Simulation summary

Calculations on CuInF4 [Cmmm] with DFT (PBEsol) yield a volume of the conventional unit cell of 164.5 Å³ and a number of atoms in the cell of 12.
Calculations on hexagonal BaZrSe3 [P63/mmc] with r2SCAN meta-GGA yield a volume of the conventional unit cell (Z = 2) of 290.0 Å³.
Calculations on Ba2SrPbO [P4/mmm] with DFT (PBEsol) yield a volume of the conventional unit cell (Z = 1) of 153.6 Å³.
With GFN1-xTB (tight binding), we obtain for In2Ga3AlP6 [P-4m2] a volume of the conventional unit cell of 279.6 Å³ and a number of formula units Z of 1.
Calculations on La<sub>5</sub>N<sub>4</sub> [I4/m] with r2SCAN meta-GGA yield a volume of the conventional unit cell of 373.0 Å³ and a number of atoms in the cell of 18.
Calculations on Br<sub>3</sub>CsV [P6<sub>3</sub>/mmc] with DFT (PBE) yield a volume of the conventional unit cell of 332.3 Å³ and a number of formula units Z of 2.
With r2SCAN meta-GGA, we obtain for Cu4ZrSnS6 [Cm] a volume of the conventional unit cell (24 atoms) of 478.6 Å³ and a volume per atom of 19.94 Å³.
Calculations on C<sub>5</sub>Hf<sub>2</sub>Nb<sub>2</sub>W [R3m] with r2SCAN meta-GGA yield a volume of the conventional unit cell (hexagonal axes, 30 atoms) of 345.0 Å³.
Calculations on A-site-ordered perovskite Cu<sub>3</sub>NaO<sub>12</sub>V<sub>4</sub> with r2SCAN meta-GGA yield a volume of the conventional unit cell (40 atoms) of 376.8 Å³ and a volume per atom of 9.420 Å³.
Calculations on As<sub>25</sub>Ga<sub>27</sub>N<sub>2</sub> [R3m] with r2SCAN meta-GGA yield a volume of the conventional unit cell (hexagonal axes) of 3520 Å³ and a number of atoms in the cell of 162.
With r2SCAN meta-GGA, we obtain for CdLa<sub>2</sub>Na<sub>2</sub>O<sub>12</sub>SrTe<sub>2</sub> [P1] a volume of the conventional unit cell (20 atoms) of 269.4 Å³ and a volume per atom of 13.47 Å³.
Calculations on Bi (elemental bismuth) [Fm-3m] with SevenNet-0 (machine-learned potential) yield a volume of the conventional unit cell (4 atoms) of 126.4 Å³.